When LiAlSiS4 [I-4] is calculated with PBE, the unit cell volume (14 atoms) is 297.8 Å³.
When BaSrW2O8 [I-4] is calculated with r2SCAN, the volume of the unit cell is 378.3 Å³, the number of formula units Z is 2 and the volume per atom is 15.76 Å³.
When NaLi2Al3Sb2Te2Br2 [Pmc2_1] is calculated with r²SCAN+rVV10, the volume of the conventional unit cell is 703.2 Å³, the number of atoms in the cell is 24 and the volume per atom is 29.30 Å³.
When GaAl4N5 [I-4] is calculated with PBEsol+D3(BJ), the cell volume V (20 atoms) is 210.9 Å³ and the volume per atom is 10.55 Å³.
We ran r²SCAN+U on KPdVF6 [R3] and found that its cell volume (hexagonal axes, Z = 3) is 408.2 Å³.
We ran r2SCAN on Pr5Ta2O12 [C2/m] and found that its cell volume V is 579.9 Å³, its number of formula units Z is 2 and its volume per atom is 15.26 Å³.
When Hg4ZnS5 [I-4m2] is calculated with r2SCAN, the unit cell volume (20 atoms) is 492.1 Å³.
When ScGaAl2N4 [P2/m] is calculated with LDA, the cell volume V is 72.35 Å³, the number of formula units Z is 1 and the volume per atom is 9.044 Å³.
We ran BLYP on AuCdGaTe3 [P1] and found that its volume of the conventional unit cell is 216.3 Å³ and its number of atoms in the cell is 6.
When NaLiNb2O6 [R3] is calculated with PBEsol, the volume of the conventional unit cell (hexagonal axes) is 340.2 Å³ and the number of formula units Z is 3.
We ran LDA on graphite (C) [P63/mmc] and found that its cell volume is 34.37 Å³ and its number of atoms in the cell is 4.
We ran PBEsol on Ni3Sn2Sb2 [Cm] and found that its unit cell volume is 248.8 Å³, its number of atoms in the cell is 14 and its volume per atom is 17.77 Å³.
We ran MACE-MPA-0 (machine-learned potential) on GePbC2 [R3m] (remark: doubtful: it relaxed to a cell whose proportions differ from the given one's by over 8%) and found that its cell volume V (hexagonal axes, 12 atoms) is 205.7 Å³.
When HgZnSSe [P3m1] is calculated with Stillinger-Weber (force field), the conventional cell volume is 380.3 Å³, the number of formula units Z is 4 and the volume per atom is 23.77 Å³.
When W2MoHfSi5 [Cm] is calculated with PET-MAD-S 1.6 (machine-learned potential), the unit cell volume is 262.1 Å³ and the number of atoms in the cell is 18.
We ran r²SCAN+rVV10 on Cs4La3PaSe8 [R-3m] and found that its unit-cell volume (hexagonal axes) is 1682 Å³, its number of formula units Z is 3 and its volume per atom is 35.04 Å³.
When Na7Li [P4/mmm] is calculated with r2SCAN, the unit-cell volume is 284.6 Å³, the number of formula units Z is 1 and the volume per atom is 35.58 Å³.
We ran PBEsol on alpha-Sn [Fd-3m] and found that its unit cell volume (8 atoms) is 277.5 Å³.
We ran BEEF-vdW on Sc2PdGe6 [Cmce] and found that its conventional cell volume is 1378 Å³ and its number of formula units Z is 8.
When Tl2WO4 [C2] is calculated with r2SCAN, the cell volume is 552.2 Å³, the number of atoms in the cell is 28 and the volume per atom is 19.72 Å³.
We ran r2SCAN on K2CoI4 [I-42m] and found that its unit cell volume is 816.1 Å³ and its number of atoms in the cell is 14.
We ran r2SCAN on LuScS2F2 [Imma] and found that its unit-cell volume (24 atoms) is 349.5 Å³.
When CaPd2Si2 [Fmmm] is calculated with PBE, the cell volume (20 atoms) is 355.0 Å³.
When Ba3Ho2P4S16 [Pbcn] is calculated with PBE+D3, the volume of the conventional unit cell is 2412 Å³ and the number of formula units Z is 4.